Calculated properties

## CaSiH in No. 63
r2SCAN results
net magnetisation per formula unit: 0.00 Bohr magnetons

## Sr₂PtZn₃ in No. 69
r2SCAN results
total magnetic moment: 0.00 μB per formula unit